First-principles data

compound; space group; method; avg. Bader vol. (Pd) [Å3]; avg. Bader vol. (Au) [Å3]; avg. Bader vol. (Sb) [Å3]
orthorhombic Pd14AuSb; Amm2; DFT-r2SCAN; 15.3; 17.1; 16.1